First-principles data

1. CdSbS₂Br (space group C2/m), holes: r2SCAN + SOC Seebeck coefficient at 600 K (doping 1e+18 per cm³) 708 μV/K, Seebeck coefficient at 600 K (doping 1e+19 per cm³) 510 μV/K, Seebeck coefficient at 600 K (doping 1e+20 per cm³) 313 μV/K, Seebeck coefficient at 600 K (doping 1e+21 per cm³) 126 μV/K
2. LaAgMo₂O₈ (space group I4̄), holes: r2SCAN + SOC (remark: The holes are so heavy that they may hop rather than move in bands, which the calculation assumes) Seebeck coefficient at 600 K (doping 1e+18 per cm³) 821 μV/K, Seebeck coefficient at 600 K (doping 1e+19 per cm³) 623 μV/K, Seebeck coefficient at 600 K (doping 1e+20 per cm³) 424 μV/K, Seebeck coefficient at 600 K (doping 1e+21 per cm³) 228 μV/K
3. Cs₂ZrSe₃ (space group Cmcm), CB electrons: HSE06 + SOC Seebeck coefficient at 600 K (doping 1e+18 per cm³) -641 μV/K, Seebeck coefficient at 600 K (doping 1e+19 per cm³) -443 μV/K, Seebeck coefficient at 600 K (doping 1e+20 per cm³) -247 μV/K, Seebeck coefficient at 600 K (doping 1e+21 per cm³) -46 μV/K
4. CdIn₄Sb₄Se (space group R3m), CB electrons: HSE06 + SOC Seebeck coefficient at 600 K (doping 1e+18 per cm³) -121 μV/K, Seebeck coefficient at 600 K (doping 1e+19 per cm³) -77 μV/K
5. RbAuBr₃ (space group C2/m), holes: r2SCAN + SOC (remark: The undoped crystal's own electrons and holes change the coefficient by 10 μV/K or more up to 10¹⁹ per cm³ at 600 K and up to 10²⁰ at 900 K, and the second set's often at heavier doping and lower temperature too. Those values, of which some even have their sign reversed, hang on the gap, and on giving electrons and holes the same relaxation time. r2SCAN usually makes a gap too narrow. HSE06 gives these bands a gap of 0.76 eV) Seebeck coefficient at 600 K (doping 1e+18 per cm³) 41 μV/K, Seebeck coefficient at 600 K (doping 1e+19 per cm³) 369 μV/K, Seebeck coefficient at 600 K (doping 1e+20 per cm³) 219 μV/K, Seebeck coefficient at 600 K (doping 1e+21 per cm³) 64 μV/K
6. Rb₃(B₁₂H₁₂)Br (space group R3̄m), CB electrons: HSE06 + SOC Seebeck coefficient at 600 K (doping 1e+18 per cm³) -474 μV/K, Seebeck coefficient at 600 K (doping 1e+19 per cm³) -279 μV/K, Seebeck coefficient at 600 K (doping 1e+20 per cm³) -110 μV/K
7. BaP₂ (space group P2₁/c), holes: HSE06 + SOC Seebeck coefficient at 600 K (doping 1e+18 per cm³) 695 μV/K, Seebeck coefficient at 600 K (doping 1e+19 per cm³) 498 μV/K, Seebeck coefficient at 600 K (doping 1e+20 per cm³) 305 μV/K, Seebeck coefficient at 600 K (doping 1e+21 per cm³) 136 μV/K
8. AuSb₂S₂ (space group P2₁/m), holes: r2SCAN + SOC (remark: The undoped crystal's own electrons and holes change the coefficient by 10 μV/K or more up to 10²¹ per cm³ at 300 K, up to 10²¹ at 600 K and up to 10²¹ at 900 K, and the second set's often at heavier doping and lower temperature too. Those values hang on the overlap, and on giving electrons and holes the same relaxation time. r2SCAN can close a real gap. HSE06 gives these bands no gap) Seebeck coefficient at 600 K (doping 1e+18 per cm³) 5 μV/K, Seebeck coefficient at 600 K (doping 1e+19 per cm³) 5 μV/K, Seebeck coefficient at 600 K (doping 1e+20 per cm³) 5 μV/K, Seebeck coefficient at 600 K (doping 1e+21 per cm³) 3 μV/K
9. K2NaGaP2 (space group Ibam), electrons: r2SCAN + SOC Seebeck coefficient at 600 K (doping 1e+18 per cm³) -666 μV/K, Seebeck coefficient at 600 K (doping 1e+19 per cm³) -468 μV/K, Seebeck coefficient at 600 K (doping 1e+20 per cm³) -282 μV/K, Seebeck coefficient at 600 K (doping 1e+21 per cm³) -135 μV/K
10. BaCO₃ (space group R3m), holes: HSE06 + SOC Seebeck coefficient at 600 K (doping 1e+18 per cm³) 738 μV/K, Seebeck coefficient at 600 K (doping 1e+19 per cm³) 540 μV/K, Seebeck coefficient at 600 K (doping 1e+20 per cm³) 344 μV/K, Seebeck coefficient at 600 K (doping 1e+21 per cm³) 162 μV/K
11. Ca3SeS2 (space group P-3m1), electrons: HSE06 + SOC Seebeck coefficient at 600 K (doping 1e+18 per cm³) -584 μV/K, Seebeck coefficient at 600 K (doping 1e+19 per cm³) -386 μV/K, Seebeck coefficient at 600 K (doping 1e+20 per cm³) -197 μV/K, Seebeck coefficient at 600 K (doping 1e+21 per cm³) -61 μV/K
12. BiCdSe₂I (space group C2/m), holes: HSE06 + SOC Seebeck coefficient at 600 K (doping 1e+18 per cm³) 726 μV/K, Seebeck coefficient at 600 K (doping 1e+19 per cm³) 528 μV/K, Seebeck coefficient at 600 K (doping 1e+20 per cm³) 336 μV/K, Seebeck coefficient at 600 K (doping 1e+21 per cm³) 164 μV/K
13. Ba3CaBi2O9 (space group P-3m1), electrons: r2SCAN + SOC (remark: The undoped crystal's own electrons and holes change the coefficient by 10 μV/K or more up to 10¹⁸ per cm³ at 600 K and up to 10¹⁹ at 900 K, and the second set's often at heavier doping and lower temperature too. Those values hang on the gap, and on giving electrons and holes the same relaxation time. r2SCAN usually makes a gap too narrow. HSE06 gives these bands a gap of 1.38 eV) Seebeck coefficient at 600 K (doping 1e+18 per cm³) -360 μV/K, Seebeck coefficient at 600 K (doping 1e+19 per cm³) -214 μV/K, Seebeck coefficient at 600 K (doping 1e+20 per cm³) -74 μV/K
14. Y₂SnTe₄ (space group C2/m), holes: HSE06 + SOC Seebeck coefficient at 600 K (doping 1e+18 per cm³) 523 μV/K, Seebeck coefficient at 600 K (doping 1e+19 per cm³) 330 μV/K, Seebeck coefficient at 600 K (doping 1e+20 per cm³) 157 μV/K, Seebeck coefficient at 600 K (doping 1e+21 per cm³) 51 μV/K
15. WC-type NbN (space group P6̄m2), CB electrons: r2SCAN + SOC (remark: The undoped crystal's own electrons and holes change the coefficient by 10 μV/K or more up to 10²¹ per cm³ at 300 K, up to 10²¹ at 600 K and up to 10²¹ at 900 K, and the second set's often at heavier doping and lower temperature too. Those values, of which some even have their sign reversed, hang on the overlap, and on giving electrons and holes the same relaxation time. r2SCAN can close a real gap. HSE06 gives these bands no gap) Seebeck coefficient at 600 K (doping 1e+18 per cm³) 49 μV/K, Seebeck coefficient at 600 K (doping 1e+19 per cm³) 49 μV/K, Seebeck coefficient at 600 K (doping 1e+20 per cm³) 43 μV/K, Seebeck coefficient at 600 K (doping 1e+21 per cm³) -29 μV/K
16. PrCuPb (space group P63/mmc), electrons: hybrid DFT (HSE06) Seebeck coefficient at 600 K (doping 1e+18 per cm³) -12 μV/K, Seebeck coefficient at 600 K (doping 1e+19 per cm³) -12 μV/K, Seebeck coefficient at 600 K (doping 1e+20 per cm³) -13 μV/K, Seebeck coefficient at 600 K (doping 1e+21 per cm³) -16 μV/K
17. inverse spinel Mg2SnO4 (space group Imma), holes: r2SCAN + SOC Seebeck coefficient at 600 K (doping 1e+18 per cm³) 850 μV/K, Seebeck coefficient at 600 K (doping 1e+19 per cm³) 651 μV/K, Seebeck coefficient at 600 K (doping 1e+20 per cm³) 453 μV/K, Seebeck coefficient at 600 K (doping 1e+21 per cm³) 253 μV/K
18. La₃GaO₆ (space group Cmc2₁), CB electrons: HSE06 + SOC Seebeck coefficient at 600 K (doping 1e+18 per cm³) -508 μV/K, Seebeck coefficient at 600 K (doping 1e+19 per cm³) -312 μV/K, Seebeck coefficient at 600 K (doping 1e+20 per cm³) -135 μV/K, Seebeck coefficient at 600 K (doping 1e+21 per cm³) -41 μV/K
19. AgGeF₅ (space group C2/c), holes: r2SCAN + SOC (remark: The holes are so heavy that they may hop rather than move in bands, which the calculation assumes) Seebeck coefficient at 600 K (doping 1e+18 per cm³) 884 μV/K, Seebeck coefficient at 600 K (doping 1e+19 per cm³) 686 μV/K, Seebeck coefficient at 600 K (doping 1e+20 per cm³) 487 μV/K, Seebeck coefficient at 600 K (doping 1e+21 per cm³) 287 μV/K
20. KYHP₃O₁₀ (space group P1̄), CB electrons: r2SCAN + SOC Seebeck coefficient at 600 K (doping 1e+18 per cm³) -505 μV/K, Seebeck coefficient at 600 K (doping 1e+19 per cm³) -309 μV/K, Seebeck coefficient at 600 K (doping 1e+20 per cm³) -132 μV/K, Seebeck coefficient at 600 K (doping 1e+21 per cm³) -5 μV/K